Calculated properties

According to DFT (r2SCAN), Ti$_3$Ge (space group Pm$\bar{3}$n) has a unit cell volume of 127.8 Å³ and a number of atoms in the cell of 8.

According to MACE-MPA-0 (machine-learned potential), Pb2TiSnO6 (space group I4/m) has a unit cell volume (20 atoms) of 264.6 Å³ and a volume per atom of 13.23 Å³.

At the DFT (r2SCAN) level, Ti$_2$FeNi$_9$ (space group P4/mmm) shows a unit cell volume of 134.6 Å³ and a number of formula units Z of 1.

According to DFT (r2SCAN), LiMg$_2$ (space group I4/mmm) has a unit cell volume of 124.5 Å³ and a number of formula units Z of 2.

At the DFT-PBE level, Li2IrAl (space group Fm-3m) shows a unit cell volume (16 atoms) of 203.4 Å³.

According to r²SCAN+rVV10, Co$_2$Ir (space group Cm) has a unit cell volume (12 atoms) of 144.7 Å³ and a volume per atom of 12.06 Å³.

According to hybrid DFT (HSE06), Co$_2$Sn$_3$Pb (space group Fmm2) has a unit cell volume (Z = 4) of 439.4 Å³ and a volume per atom of 18.31 Å³.

According to DFT-PBE, MoNiGeSi (space group P2$_1$/m) has a unit cell volume of 116.4 Å³ and a number of atoms in the cell of 8.

According to DFT (LDA), β-SbO2 (space group C2/c) has a unit cell volume (24 atoms) of 297.4 Å³ and a volume per atom of 12.39 Å³.

At the r²SCAN+rVV10 level, KAl$_2$(PO$_4$)$_2$F·4H$_2$O (space group Pba2) shows a unit cell volume (Z = 2) of 491.9 Å³ and a volume per atom of 9.460 Å³.

According to DFT (r2SCAN), RhSi (space group Pnma) has a unit cell volume of 109.4 Å³, a number of formula units Z of 4 and a volume per atom of 13.68 Å³.

According to DFT (r2SCAN), SrLiAuGeS$_2$Se$_2$ (space group P1) has a unit cell volume of 191.8 Å³ and a number of formula units Z of 1.

According to DFT (r2SCAN), Cu$_2$HfAs$_2$ (space group P$\bar{3}$m1) has a unit cell volume (5 atoms) of 84.65 Å³.

According to SevenNet-0+D3(BJ) (machine-learned potential), orthorhombic CsPbBr$_3$ (space group Pnma) has a unit cell volume of 751.3 Å³ and a number of atoms in the cell of 20.

According to DFT (LDA), Au$_3$O$_2$ (space group R$\bar{3}$m) has a unit cell volume (hexagonal axes) of 232.1 Å³ and a number of formula units Z of 3.

According to DFT (r2SCAN), Zr$_3$RhCu$_2$ (space group P4/mmm) has a unit cell volume of 104.5 Å³ and a number of atoms in the cell of 6.

According to PET-OMat-S (machine-learned potential), Hf$_3$WO$_8$ (space group Amm2) has a unit cell volume (Z = 2) of 264.2 Å³.

At the DFT (r2SCAN) level, BaI$_2$·2H$_2$O (space group C2/c) shows a unit cell volume (36 atoms) of 679.0 Å³.

According to DFT (r2SCAN), MnPtO4 (space group I41md) has a unit cell volume of 240.7 Å³, a number of formula units Z of 4 and a volume per atom of 10.03 Å³.

According to hybrid DFT (HSE06), Hg3Zn4Te7 (space group Cm) has a unit cell volume of 883.4 Å³ and a number of atoms in the cell of 28.

According to PET-OMat-S (machine-learned potential), V$_4$Mo$_3$Cu (space group P4/mmm) has a unit cell volume of 113.1 Å³ and a number of atoms in the cell of 8.

According to DFT-PBEsol, In3AlN4 (space group P3m1) has a unit cell volume (8 atoms) of 113.7 Å³.

At the DFT (r2SCAN) level, ScHf2CuAu2Zn3 (space group Amm2) shows a unit cell volume of 308.9 Å³ and a number of formula units Z of 2.

According to PBE+U, MgNi$_2$Mn$_2$O$_8$ (space group Cmce) has a unit cell volume (Z = 4) of 566.8 Å³ and a volume per atom of 10.90 Å³.

At the vdW-DF3-opt1 level, Y2S3 (space group C2/c) shows a unit cell volume (Z = 4) of 499.3 Å³.

At the rMS-RPBEl level, CsRb$_2$MnO$_4$ (space group I$\bar{4}$2m) shows a unit cell volume of 379.6 Å³ and a number of atoms in the cell of 16.

At the DFT (r2SCAN) level, BaFeN2 (space group Cmce) shows a unit cell volume (Z = 8) of 505.6 Å³.

According to r²SCAN+rVV10, C$_9$H$_{10}$ClFO$_2$S (space group P$\bar{1}$) has a unit cell volume of 483.4 Å³, a number of formula units Z of 2 and a volume per atom of 10.07 Å³.

At the DFT-PBE level, NaFeCr$_2$O$_8$ (space group C2/m) shows a unit cell volume (Z = 2) of 340.1 Å³.

According to DFT-PBE, Ti5Fe4Al7 (space group P4mm) has a unit cell volume of 229.3 Å³, a number of formula units Z of 1 and a volume per atom of 14.33 Å³.

At the PBE+D3(BJ) level, WReS$_3$Te (space group P3m1) shows a unit cell volume (Z = 1) of 114.9 Å³.

At the DFT (r2SCAN) level, SnPtS4 (space group Imma) shows a unit cell volume (24 atoms) of 534.3 Å³ and a volume per atom of 22.26 Å³.